compound  space group  method  remark  result
WSiC2  P3m1, trigonal  PBEsol  -  conventional cell volume 46.18 Å³; number of formula units Z 1
IrV2O6  P42/mnm  r²SCAN  -  conventional cell volume (Z = 2) 180.5 Å³
ordered Zr0.25Hf0.75Si  Pm, monoclinic  PET-MAD-S 1.6 (machine-learned potential)  -  conventional cell volume 137.0 Å³; number of atoms in the cell 8
V2Fe  P-3m1, trigonal  PBEsol  -  conventional cell volume (Z = 2) 70.22 Å³
SnCu2Sb  P-6m2, hexagonal  r²SCAN  -  conventional cell volume 75.97 Å³; number of atoms in the cell 4
TiTaCo3Al3  Pmm2, orthorhombic  r²SCAN  -  conventional cell volume 107.1 Å³; number of atoms in the cell 8; volume per atom 13.39 Å³
L12 FePd3  Pm-3m, cubic  r²SCAN  -  conventional cell volume (4 atoms) 57.60 Å³; volume per atom 14.40 Å³
ordered Sr0.75Ca1.25As  C2, monoclinic  r²SCAN  -  conventional cell volume 707.4 Å³; number of atoms in the cell 24
WV3S8  P-6m2, hexagonal  HSE06+D3(BJ)  -  conventional cell volume 197.1 Å³; number of formula units Z 1
ScLuAl2O6  P-3m1, trigonal  LDA  -  conventional cell volume 104.6 Å³; number of atoms in the cell 10; volume per atom 10.46 Å³
PbNiIO6  P312, trigonal  HSE06  -  conventional cell volume (Z = 1) 122.6 Å³
ordered TiPtPdIn0.5Al0.5  P-4m2, tetragonal  PBEsol  -  conventional cell volume (8 atoms) 123.9 Å³
Bi2TeSe2  C2/m, monoclinic  r²SCAN+D3(BJ)  -  conventional cell volume (20 atoms) 621.8 Å³; volume per atom 31.09 Å³
La2RuP  Amm2, orthorhombic  r²SCAN  -  conventional cell volume 192.2 Å³; number of formula units Z 2; volume per atom 24.03 Å³
BaAg2S2  I4/mmm, tetragonal  r²SCAN-L  -  conventional cell volume 227.9 Å³; number of formula units Z 2
Zr3GeSi  Cmmm, orthorhombic  r²SCAN  -  conventional cell volume 382.2 Å³; number of atoms in the cell 20
antipolar orthorhombic ZrO2  -  SevenNet-0 (machine-learned potential)  -  conventional cell volume 293.1 Å³; number of formula units Z 8
K2MgC2O6  R-3m, rhombohedral  rSCAN  -  conventional cell volume (hexagonal axes, 33 atoms) 391.0 Å³
ordered Al0.5Ga0.5P0.5As0.5  I-4m2, tetragonal  MACE-MPA-0 (machine-learned potential)  -  conventional cell volume 281.4 Å³; number of atoms in the cell 16
Mn3SnN  R-3m, rhombohedral  MACE-MPA-0 (machine-learned potential)  doubtful  conventional cell volume (hexagonal axes, Z = 3) 187.1 Å³
ScF3  P-3m1, trigonal  r²SCAN  -  conventional cell volume 47.82 Å³; number of atoms in the cell 4; volume per atom 11.95 Å³
NaLaBi2O6  R3, rhombohedral  SevenNet-0 (machine-learned potential)  -  conventional cell volume (hexagonal axes) 479.3 Å³; number of atoms in the cell 30; volume per atom 15.98 Å³
NaAg2PS4  I-4, tetragonal  MACE-MPA-0+D3(BJ) (machine-learned potential)  -  conventional cell volume (Z = 2) 355.0 Å³; volume per atom 22.19 Å³
Cd2SeTe  P3m1, trigonal  PBEsol  -  conventional cell volume 125.4 Å³; number of formula units Z 1
Be2VN3  Cmc2_1, orthorhombic  r²SCAN  -  conventional cell volume 209.3 Å³; number of formula units Z 4; volume per atom 8.720 Å³
Zr2Au4ZnAl  P-3m1  r²SCAN+rVV10  -  conventional cell volume 145.7 Å³; number of atoms in the cell 8
MgCdS2  Pmc2_1, orthorhombic  PET-OMat-S (machine-learned potential)  -  conventional cell volume 196.6 Å³; number of formula units Z 2
half-Heusler HfNiSi  -  RPBE  -  conventional cell volume (Z = 4) 198.0 Å³; volume per atom 16.50 Å³
ordered V2Al2.5Ga0.5  P-1, triclinic  PBEsol  -  conventional cell volume 143.2 Å³; number of atoms in the cell 10
GaCrMoTe4  R3m, rhombohedral  r²SCAN+rVV10  -  conventional cell volume (hexagonal axes) 5964 Å³; number of atoms in the cell 231
CsPbBr3  Cmcm, orthorhombic  PET-OMat-S (machine-learned potential)  -  conventional cell volume (20 atoms) 814.7 Å³; volume per atom 40.74 Å³
RbSbCl6  F-43m  PBE  -  conventional cell volume (Z = 4) 1151 Å³